[r2SCAN+rVV10] rock-salt SrTe (space group Fm-3m): K0 = 37 GPa [expt.: bulk modulus = 40 GPa]
[PBEsol] Mg2Pt4Zn2B (space group I4/mmm): K0 = 158 GPa